Computed values

formula & method & remark & result \\
\hline
tungsten disilicide (110) grown on titanium digermanide (010) & r2SCAN+rVV10 & - & work of separation 2.50 J/m²; shortest distance across 2.46 Å; contact potential -0.318 eV \\
molybdenum mononitride (10-10) grown on iridium(100) & r2SCAN+rVV10 & - & work of separation 4.35 J/m²; shortest distance across 1.97 Å \\
Sr4As2O(001) grown on germanium(111) & r2SCAN+rVV10 & - & work of separation 1.04 J/m²; shortest distance across 2.67 Å; interface dipole -1.96 eV \\
Te2SO7(010) grown on thallium(III) fluoride (010) & r2SCAN+rVV10 & - & work of separation 0.22 J/m²; shortest distance across 2.56 Å; interface dipole -0.71 eV \\
tetragonal molybdenum dioxide (100) grown on potassium selenide (111) & r2SCAN+rVV10 & this method failed a lab check: work of separation & work of separation 0.48 J/m² \\
copper zinc germanium selenide (001) grown on c-BN(100) & r2SCAN+rVV10 & - & work of separation 0.65 J/m²; shortest distance across 1.99 Å; interface dipole -0.09 eV \\
tantalum pentoxide (110) grown on AlInP2(100) [zincblende (110)] & r2SCAN+rVV10 & - & work of separation 0.824 J/m²; shortest distance across 1.77 Å; interface dipole -1.72 eV \\
Ru4Si3(001) grown on magnesium germanium phosphide (110) & r2SCAN+rVV10 & this method failed a lab check: work of separation & work of separation 2.70 J/m² \\
I-42m Cu2CdSiTe4(001) on P4mm BaTiO3(100) & r2SCAN+rVV10 & - & work of separation 0.598 J/m²; shortest distance across 1.93 Å; interface dipole 0.292 eV \\
sodium lutetium sulfide (0001) grown on hexagonal boron nitride (0001) & r2SCAN+rVV10 & - & work of separation 0.295 J/m²; shortest distance across 2.69 Å; interface dipole -0.0766 eV \\
tetragonal germanium dioxide (100) grown on lanthanum oxybromide (001) & r2SCAN+rVV10 & - & work of separation 0.207 J/m²; shortest distance across 3.14 Å; interface dipole 0.191 eV \\
AlInAs2(100) [zincblende (110)] grown on Ba4Ta2O9(10-10) & r2SCAN+rVV10 & - & work of separation 0.96 J/m²; shortest distance across 1.77 Å; interface dipole 2.61 eV \\
tantalum monoboride (010) grown on orthorhombic strontium zirconate (001) & r2SCAN+rVV10 & this method failed a lab check: work of separation & work of separation 2.91 J/m² \\
Cu2SiSe3(010) grown on copper indium sulfide (110) & r2SCAN+rVV10 & - & work of separation 1.25 J/m²; shortest distance across 2.21 Å; interface dipole 0.315 eV \\
P63/mmc C(0001) on R-3c AlF3(0001) & r2SCAN+rVV10 & this method failed a lab check: work of separation & work of separation 0.17 J/m² \\
ScAuSn(100) grown on cubic germanium telluride (100) & r2SCAN+rVV10 & - & work of separation 0.962 J/m²; shortest distance across 2.65 Å; interface dipole -0.276 eV \\
P6/mmm HfB2(10-11) on F-43m GaSb(110) & r2SCAN+rVV10 & this method failed a lab check: work of separation & work of separation 1.59 J/m² \\
zinc telluride (110) grown on RbLuO2(10-14) & r2SCAN+rVV10 & - & work of separation 0.46 J/m²; shortest distance across 1.91 Å; interface dipole 1.86 eV \\
P63/mmc Tb(0001) on R-3m KLaO2(0001) & r2SCAN+rVV10 & this method failed a lab check: work of separation & work of separation 0.24 J/m² \\
aluminum nitride (10-10) grown on zinc telluride (100) & r2SCAN+rVV10 & - & work of separation 0.86 J/m²; shortest distance across 1.97 Å; interface dipole -0.32 eV \\
P3121 BaZnO2(10-10) on R-3m NaLuS2(0001) & r2SCAN+rVV10 & - & work of separation 1.18 J/m²; shortest distance across 2.23 Å; interface dipole 2.20 eV \\
zinc cyanamide (110) grown on magnesium selenide (100) & r2SCAN+rVV10 & - & work of separation 0.532 J/m²; shortest distance across 2.18 Å; interface dipole 0.560 eV \\
Pm-3m RuAl(100) on I-4 BPO4(100) & r2SCAN+rVV10 & this method failed a lab check: work of separation & work of separation 0.634 J/m² \\
BaMg2Sb2(0001) grown on antimony selenide (100) & r2SCAN+rVV10 & - & work of separation 0.41 J/m²; shortest distance across 2.64 Å; interface dipole -0.34 eV \\